Simulation summary

formula & space group & method & remark & result \\
\hline
ordered Mg₀.₅Zn₀.₅In & R3̄m & HSE06 & - & cell volume V (hexagonal axes) 267.5 Å³; number of atoms in the cell 12 \\
Ge₂N₂O & Cmc2₁ & MACE-MPA-0+D3(BJ) (machine-learned potential) & - & cell volume V (Z = 4) 275.5 Å³ \\
TiTa₂Co₂CuInSn₂ & Imm2 & r²SCAN & - & cell volume V (18 atoms) 315.2 Å³ \\
LiGaSnSe₄ & I4̄ & r2SCAN+rVV10 & - & cell volume V (Z = 2) 365.0 Å³ \\
TlSe-type In₀.₅Ga₀.₅Se & I4/mcm & r²SCAN & - & cell volume V 417.4 Å³; number of atoms in the cell 16 \\
Na₄Al₃Ta(PO₄)₆ & P1 & r²SCAN & - & cell volume V (Z = 1) 446.5 Å³; volume per atom 11.75 Å³ \\
NiAs-type RhTe & - & r²SCAN & - & cell volume V (Z = 2) 79.93 Å³ \\
Bi₅As₄Te & Immm & PET-OMat-S (machine-learned potential) & - & cell volume V (Z = 2) 574.4 Å³ \\
LiCrO₂ & C2/m & rigid-ion Morse (force field) & doubtful: it relaxed to a cell whose proportions differ from the given one's by over 8% & cell volume V 70.35 Å³; number of formula units Z 2 \\
B1 RbCl & - & PBE & - & cell volume V 302.6 Å³; number of formula units Z 4 \\
La₂ZnO₄ & Cmce & HSEsol & - & cell volume V 380.8 Å³; number of formula units Z 4 \\
Mn₅AgAs₂ & Pmmn & r2SCAN+rVV10 & - & cell volume V 1246 Å³; number of atoms in the cell 80; volume per atom 15.58 Å³ \\
TiHfSe4 & P-3m1 & rev-vdW-DF2 & - & cell volume V 138.7 Å³; number of formula units Z 1 \\
In₃SbS₃ & Cm & AM05 & - & cell volume V (Z = 2) 441.6 Å³ \\
wurtzite AlP & P63mc & LDA & - & cell volume V (Z = 2) 79.90 Å³ \\
Cs3TlCu2Br8 & P-3m1 & r2SCAN+rVV10 & - & cell volume V 496.3 Å³; number of atoms in the cell 14; volume per atom 35.45 Å³ \\
VAu5Ag2 & I4/mmm & r2SCAN+rVV10 & - & cell volume V (16 atoms) 269.8 Å³ \\
Y₂Ag₃Pt₃P₂ & Fmm2 & PBEsol & - & cell volume V 717.1 Å³; number of atoms in the cell 40 \\
tetragonal SnTiO₃ & - & HSE06 & - & cell volume V 66.96 Å³; number of atoms in the cell 5 \\
Ta₂Ir₅RuGe₄ & I4/mmm & r2SCAN+SOC & - & cell volume V (Z = 2) 351.0 Å³ \\
NpH3 & P63/mmc & r²SCAN & - & cell volume V (Z = 2) 82.48 Å³ \\
Sr₃Ni₂O₆ & R3̄c & r2SCAN+U & - & cell volume V (hexagonal axes, Z = 6) 839.5 Å³; volume per atom 12.72 Å³ \\
GaInPAs & Pmm2 & PET-OMat-S (machine-learned potential) & - & cell volume V 100.3 Å³; number of formula units Z 1 \\
BaYSe₂F & P4/mmm & PBEsol & - & cell volume V (Z = 1) 131.8 Å³ \\
Cs₂SrCrI₆ & C2/m & r2SCAN+U+rVV10 & - & cell volume V 885.4 Å³; number of formula units Z 2 \\
triclinic WO₃ & P1̄ & r2SCAN+rVV10 & - & cell volume V (Z = 8) 409.3 Å³ \\
NaScSn₂O₆ & C2/m & PBE & - & cell volume V 296.6 Å³; number of formula units Z 2 \\
Ba₂TiSnO₆ & P4/mmm & rigid-ion Morse (force field) & - & cell volume V 134.2 Å³; number of formula units Z 1 \\
Ni₃(PO₄)(P₂O₇) & P2₁/c & r2SCAN+U & - & cell volume V (68 atoms) 782.7 Å³ \\
K₂TiF₆ & Fm3̄m & PET-MAD-S 1.6 (machine-learned potential) & - & cell volume V 555.7 Å³; number of formula units Z 4; volume per atom 15.44 Å³ \\
ordered InP₀.₈As₀.₂ & R3m & r²SCAN & - & cell volume V (hexagonal axes) 788.7 Å³; number of atoms in the cell 30 \\
KLiCdSe2 & C2/m & r2SCAN50+SOC & - & cell volume V 552.6 Å³; number of formula units Z 4; volume per atom 27.63 Å³ \\